Simulation summary

crystal & space group & case & method & result & measured \\
\hline
potassium tetrafluoroaurate & Cc & - & r2SCAN & ρ_calc 4.20 g/cm3; cohesive energy per atom 3.21 eV per atom & KAuF4 (KBrF4 type, I4/mcm): density 5.07 g/cm³ (powder, X-ray density) \\
Ag1 Al1 Mg2 S4 & Pmn21 & - & r2SCAN & enthalpy of formation -1.3 eV per atom & - \\
Hg1 Se2 Sn1 & R-3m & - & r2SCAN+rVV10 & ρ_calc 7.16 g/cm3; signed distance to the hull of all other phases (positive above) 80 meV atom⁻¹; cohesive energy per atom 2.69 eV per atom & - \\
ZrNCl & R-3m & sheet, 2 layers & r2SCAN+D3(BJ) & cleavage energy 0.3 J m⁻² & - \\